Computed values

With r2SCAN meta-GGA, we obtain for ScCoRhSi2 in I-4m2 a mean atomic volume of 14.5 Å³/atom.

Calculations on beta-WB (+2.4% [010] uniaxial strain, lateral dimensions fixed) with DFT (PBEsol) yield a lowest Γ-point phonon frequency excluding acoustic modes (imaginary reported as negative) of 139.5 cm^-1.

Calculations on Ba2HfTaO6 in P4/mmm, tetragonal with DFT (PBEsol) yield a single-crystal elastic constant C33 of 372.5 GPa, a single-crystal elastic constant C44 of 78.35 GPa, a polycrystalline Poisson's ratio ν (Hill average) of 0.275, a polycrystalline longitudinal elastic wave velocity v_l of 6.003 km s⁻¹, a transverse sound velocity v_t of the polycrystalline aggregate of 3.347 km s⁻¹ and a Debye characteristic temperature from elastic data of 461.7 K.

Calculations on an atomically thin sheet of Sb2Te3 in P-3m1, trigonal (2-layer stack) with HSE06+D3 yield an energy of cleavage of 0.23 J m⁻².

With HISS, we obtain for an atomically thin sheet of Ta2W2O11 in R-3m, rhombohedral (2-layer stack) a computed band gap of 5.16 eV.

Calculations on Ac3PdO6 in P-1, triclinic with r2SCAN meta-GGA yield an E above hull of 27 meV atom⁻¹, a crystal binding energy relative to isolated atoms of 6.04 eV/atom, a mass per unit volume of 8.72 g/cm3 and an energy of formation including the spin-orbit interaction of -2.863 eV/atom.

With HSE06 with spin–orbit coupling, we obtain for p-type carriers in BaYAgSe2S in Cmcm, orthorhombic a S at carrier concentration 1e+18 cm⁻³ and T = 300 K of 438 uV/K, a S at carrier concentration 1e+19 cm⁻³ and T = 300 K of 251 uV/K, a S at carrier concentration 1e+20 cm⁻³ and T = 300 K of 118 uV/K and a S at carrier concentration 1e+21 cm⁻³ and T = 300 K of 40 uV/K.

With r2SCAN meta-GGA, we obtain for Sc4Rh2PdGa in R-3m, rhombohedral a Sc-3d N(E_F) per eV per Sc atom of 0.41, a Rh-4d N(E_F) per eV per Rh atom of 0.40, a Pd-4d N(E_F) per eV per Pd atom of 0.24, a Ga-4s N(E_F) per eV per Ga atom of 0.052 and a Ga-4p N(E_F) per eV per Ga atom of 0.44.